Computed values

C10H10Fe [P21/c], at 3 GPa | HSE06+D3(BJ) | lowest optical phonon at the zone centre (negative if imaginary) 63.75 cm⁻¹